Formula	Space group	Theory	Cell volume [Å³]	Number of atoms in the cell
MoReS₄	Cm	r2SCAN+D3(BJ)	428.3	24